Calculated properties

crystal; symmetry; functional; result
KIn2PuBr6; R3; r2SCAN+U; "magnitude of the Pu spin magnetic moment with spin-orbit coupling 4.64 μ_B; total spin magnetic moment with spin-orbit coupling 4.86 μB per formula unit"
K2NiPt3O6; R-3m; r2SCAN+U; "magnitude of the Ni spin magnetic moment with spin-orbit coupling 1.68 μ_B; magnitude of the Pt spin magnetic moment with spin-orbit coupling 0.29 μ_B; total spin magnetic moment with spin-orbit coupling 3.59 μB per formula unit"
LiPaVS4; Imma; DFT (r2SCAN); magnitude of the V spin magnetic moment with spin-orbit coupling 2.17 μ_B
ZrCoSn; Pnma; DFT (r2SCAN); magnitude of the Co spin magnetic moment with spin-orbit coupling 0.92 μ_B
LiCeNp2Se4; P2/m; DFT (r2SCAN); "magnitude of the Ce spin magnetic moment with spin-orbit coupling 1.09 μ_B; total spin magnetic moment with spin-orbit coupling 9.44 μB per formula unit"
Co2IrAl3; P4/mmm; DFT (r2SCAN); magnitude of the Co spin magnetic moment with spin-orbit coupling 0.64 μ_B
KCoHfS3; P21/m; DFT (r2SCAN); magnitude of the Co spin magnetic moment with spin-orbit coupling 1.71 μ_B
AuF2; Immm; r2SCAN+rVV10; magnitude of the Au spin magnetic moment with spin-orbit coupling 0.45 μ_B
Rb4NpO5; I4; DFT (r2SCAN); magnitude of the Np spin magnetic moment with spin-orbit coupling 0.90 μ_B
ZnFeSnO4; P4122; r2SCAN+U; magnitude of the Fe spin magnetic moment with spin-orbit coupling 3.46 μ_B
Ta3Mn2Fe; P4/mmm; DFT (r2SCAN); "magnitude of the Fe spin magnetic moment with spin-orbit coupling 1.46 μ_B; total spin magnetic moment with spin-orbit coupling 0.81 μB per formula unit"
VFeIrGa; F-43m; DFT (r2SCAN); magnitude of the Fe spin magnetic moment with spin-orbit coupling 2.43 μ_B
Ti2AuAl3; P63/mmc; DFT (r2SCAN); "magnitude of the Ti spin magnetic moment with spin-orbit coupling 0.65 μ_B; total spin magnetic moment with spin-orbit coupling 1.63 μB per formula unit"
Cu2MnSnSe2S2; C2; DFT (r2SCAN); magnitude of the Mn spin magnetic moment with spin-orbit coupling 4.16 μ_B
CrPt6In; P4/mmm; DFT (r2SCAN); "magnitude of the Cr spin magnetic moment with spin-orbit coupling 3.04 μ_B; total spin magnetic moment with spin-orbit coupling 2.75 μB per formula unit"
CsCuHgF6; Imma; DFT (r2SCAN); magnitude of the Cu spin magnetic moment with spin-orbit coupling 1.15 μ_B